According to HSE, BeCd₃S₃Te (R3m) (remark: doubtful: two programs disagree under PBEsol) has a unit-cell volume (hexagonal axes) of 584.1 Å³, a number of atoms in the cell of 24 and a volume per atom of 24.34 Å³.